DFT results

crystal, space group, system, functional, result
"ScSi contact to Si(001), with La segregation", -, -, r²SCAN, interfacial energy per unit area (γ_int) 0.66 J m-2
Cu2CdGeTe3S, Cm, T/K = 300, r2SCAN+rVV10, κL 3.9 W/(m K); κ_lat without phonon-isotope scattering 3.9 W/(m K); lattice thermal conductivity at a crystallite size of 100 nm 1.9 W/(m K); lattice thermal diffusivity (D_lat) 2.5 mm²/s; heat capacity at constant volume (Cv) 1.53 MJ/(m³ K); heat-capacity-weighted mean anharmonic linewidth relative to frequency (%) 2.0
Zr2TaC2, C2/c, -, r²SCAN, unscreened Drude plasma frequency ħω_p 3.70 eV; minimum unscreened ħω_p over polarizations 3.01 eV; lowest plasmon excitation energy 17.91 eV; solar absorptance αs (opaque) 50 %; VLT (10 nm film) 31 %; hyperbolic window width 0.00 eV
Ca9Nb7O24, P-1, -, r²SCAN, volume 12.4 Å³/atom